Calculated properties

compound  space group  theory  London penetration depth without defects [nm]  coherence length without defects [nm]  spread of the superconducting gap over the Fermi surface [%]  depairing current density without defects [MA/cm²]
ZrRuAs  P-62m  GGA-PBEsol  102  8  29  118